DFT results

Formula & Space group & Method & Result \\
\hline
RhIrSb6 & C2/m & r²SCAN+rVV10 & mean Bader charge on rhodium atoms -0.61 e; mean Bader charge on iridium atoms -0.88 e; mean Bader charge on antimony atoms 0.25 e \\
BaRhPtIn2 & P4/nmm & DFT (r2SCAN) & mean Bader charge on barium atoms 1.30 e; mean Bader charge on rhodium atoms -0.80 e; mean Bader charge on platinum atoms -1.35 e; mean Bader charge on indium atoms 0.43 e \\
Fr2RbScF6 & Fm-3m & DFT (r2SCAN) & mean Bader charge on francium atoms 0.94 e; mean Bader charge on rubidium atoms 0.90 e; mean Bader charge on scandium atoms 2.23 e; mean Bader charge on fluorine atoms -0.83 e \\
SrPd6Ag6 & Immm & DFT (r2SCAN) & mean Bader charge on strontium atoms 1.46 e; mean Bader charge on palladium atoms -0.28 e; mean Bader charge on silver atoms 0.04 e \\
RbCuPuTeSe2 & P21/m & r²SCAN+rVV10 & mean Bader charge on rubidium atoms 0.80 e; mean Bader charge on copper atoms 0.25 e; mean Bader charge on plutonium atoms 1.75 e; mean Bader charge on tellurium atoms -0.63 e; mean Bader charge on selenium atoms -1.09 e \\
MnFeSi2O6 & C2/c & r²SCAN+U & mean Bader charge on manganese atoms 1.58 e; mean Bader charge on iron atoms 1.47 e; mean Bader charge on silicon atoms 3.33 e; mean Bader charge on oxygen atoms -1.62 e \\
VRu2P & Cmcm & DFT (r2SCAN) & mean Bader charge on vanadium atoms 1.19 e; mean Bader charge on ruthenium atoms -0.40 e; mean Bader charge on phosphorus atoms -0.39 e \\
olivine Fe2SiS4 & - & DFT (r2SCAN) & mean Bader charge on iron atoms 1.15 e; mean Bader charge on silicon atoms 2.66 e; mean Bader charge on sulfur atoms -1.24 e \\
Ag3RuBr7 & Cm & r²SCAN+rVV10 & mean Bader charge on silver atoms 0.53 e; mean Bader charge on ruthenium atoms 1.04 e; mean Bader charge on bromine atoms -0.38 e \\
K3(CO3)F & R-3c & DFT (r2SCAN) & mean Bader charge on potassium atoms 0.87 e; mean Bader charge on carbon atoms 2.29 e; mean Bader charge on oxygen atoms -1.34 e; mean Bader charge on fluorine atoms -0.87 e \\
Cu4VCl6F & Cm & r²SCAN+U & mean Bader charge on copper atoms 0.78 e; mean Bader charge on vanadium atoms 1.55 e; mean Bader charge on chlorine atoms -0.65 e; mean Bader charge on fluorine atoms -0.78 e \\
Cs2SrU3Se8 & R3m & r²SCAN+rVV10 & mean Bader charge on cesium atoms 0.83 e; mean Bader charge on strontium atoms 1.49 e; mean Bader charge on uranium atoms 1.98 e; mean Bader charge on selenium atoms -1.14 e \\